Simulation summary

Tb9CoNi4Ge8 (space group Immm) / GGA-PBE / unit cell volume: 873.0 Å³ / number of atoms in the cell: 44
zinc-blende FeN / SevenNet-0 (machine-learned potential) / unit cell volume (Z = 4): 75.69 Å³